Simulation summary

Ba2GaSnAs (P21/m); r²SCAN + spin-orbit coupling (remark: The undoped crystal's own electrons and holes change the coefficient by 10 μV/K or more up to 10¹⁹ per cm³ at 300 K, up to 10²⁰ at 600 K and up to 10²⁰ at 900 K, and the second set's often at heavier doping and lower temperature too. Those values hang on the gap, and on giving electrons and holes the same relaxation time. r2SCAN usually makes a gap too narrow. HSE06 gives these bands a gap of 0.22 eV); σ/τ in the direction of maximum conductivity at zero doping and T = 300 K 3.1 ×10¹⁸ per Ω m s; σ/τ in the direction of maximum conductivity at zero doping and T = 600 K 11 ×10¹⁸ per Ω m s; σ/τ in the direction of maximum conductivity at zero doping and T = 900 K 20 ×10¹⁸ per Ω m s; electrical conductivity divided by relaxation time (undoped, second-best conducting axis, 300 K) 0.85 ×10¹⁸ per Ω m s; electrical conductivity divided by relaxation time (undoped, second-best conducting axis, 600 K) 2.6 ×10¹⁸ per Ω m s; electrical conductivity divided by relaxation time (undoped, second-best conducting axis, 900 K) 4.5 ×10¹⁸ per Ω m s
Dy₂CdGe₂ (P4/mbm); r²SCAN + spin-orbit coupling (remark: The undoped crystal's own electrons and holes change the coefficient by 10 μV/K or more up to 10²¹ per cm³ at 300 K, up to 10²¹ at 600 K and up to 10²¹ at 900 K, and the second set's often at heavier doping and lower temperature too. Those values hang on the overlap, and on giving electrons and holes the same relaxation time. r2SCAN can close a real gap. In the DFT code and without spin-orbit coupling, HSE06 gives these bands no gap); intrinsic a-axis conductivity normalised by the relaxation time τ at room temperature 150 ×10¹⁸ per Ω m s; intrinsic a-axis conductivity normalised by the relaxation time τ at 600 K 150 ×10¹⁸ per Ω m s; intrinsic a-axis conductivity normalised by the relaxation time τ at 900 K 150 ×10¹⁸ per Ω m s; intrinsic electrical conductivity in the c direction divided by the relaxation time at room temperature 230 ×10¹⁸ per Ω m s; intrinsic electrical conductivity in the c direction divided by the relaxation time at 600 K 230 ×10¹⁸ per Ω m s; intrinsic electrical conductivity in the c direction divided by the relaxation time at 900 K 230 ×10¹⁸ per Ω m s
LaAuSb (P6₃/mmc); r²SCAN + spin-orbit coupling (remark: The undoped crystal's own electrons and holes change the coefficient by 10 μV/K or more up to 10²⁰ per cm³ at 300 K, up to 10²⁰ at 600 K and up to 10²⁰ at 900 K, and the second set's often at heavier doping and lower temperature too. Those values, of which some even have their sign reversed, hang on the overlap, and on giving electrons and holes the same relaxation time. r2SCAN can close a real gap); intrinsic conductivity per unit relaxation time (σ/τ) at room temperature 9.6 ×10¹⁸ per Ω m s; intrinsic conductivity per unit relaxation time (σ/τ) at T = 600 K 12 ×10¹⁸ per Ω m s; intrinsic conductivity per unit relaxation time (σ/τ) at T = 900 K 15 ×10¹⁸ per Ω m s
Cu2GaAlSe2S2 (C2); r²SCAN + spin-orbit coupling; intrinsic conductivity per unit relaxation time (σ/τ) at T = 900 K 0.0019 ×10¹⁸ per Ω m s
CaGe2 (P63mc); HSE06 + spin-orbit coupling; intrinsic a-axis conductivity normalised by the relaxation time τ at room temperature 52 ×10¹⁸ per Ω m s; intrinsic a-axis conductivity normalised by the relaxation time τ at 600 K 53 ×10¹⁸ per Ω m s; intrinsic a-axis conductivity normalised by the relaxation time τ at 900 K 56 ×10¹⁸ per Ω m s; intrinsic electrical conductivity in the c direction divided by the relaxation time at room temperature 51 ×10¹⁸ per Ω m s; intrinsic electrical conductivity in the c direction divided by the relaxation time at 600 K 53 ×10¹⁸ per Ω m s; intrinsic electrical conductivity in the c direction divided by the relaxation time at 900 K 55 ×10¹⁸ per Ω m s
BiAlS₃ (P2₁/c); r²SCAN + spin-orbit coupling; intrinsic conductivity per unit relaxation time (σ/τ) at T = 900 K 6.9e-05 ×10¹⁸ per Ω m s
Ba₂HfSe₂S₂ (I4/mmm); r²SCAN + spin-orbit coupling (remark: The undoped crystal's own electrons and holes change the coefficient by 10 μV/K or more up to 10¹⁹ per cm³ at 900 K, and the second set's often at heavier doping and lower temperature too. Those values hang on the gap, and on giving electrons and holes the same relaxation time. r2SCAN usually makes a gap too narrow. HSE06 gives these bands a gap of 1.27 eV); intrinsic conductivity per unit relaxation time (σ/τ) at T = 600 K 0.0019 ×10¹⁸ per Ω m s; intrinsic conductivity per unit relaxation time (σ/τ) at T = 900 K 0.061 ×10¹⁸ per Ω m s
C54 RuAl₂; HSE06 + spin-orbit coupling; intrinsic a-axis conductivity normalised by the relaxation time τ at room temperature 5e-05 ×10¹⁸ per Ω m s; intrinsic a-axis conductivity normalised by the relaxation time τ at 600 K 0.041 ×10¹⁸ per Ω m s; intrinsic a-axis conductivity normalised by the relaxation time τ at 900 K 0.49 ×10¹⁸ per Ω m s; σbb/τ at zero doping and T = 300 K 2.5e-05 ×10¹⁸ per Ω m s; σbb/τ at zero doping and T = 600 K 0.021 ×10¹⁸ per Ω m s; σbb/τ at zero doping and T = 900 K 0.26 ×10¹⁸ per Ω m s